formula	symmetry	method	remark	est. first 4f-to-5d transition energy of Ce(III) in absorption [eV]
Ba3HfO5	I4/mcm, tetragonal	r2SCAN+U ΔSCF, scaled to measurement	in a strongly distorted host	2.99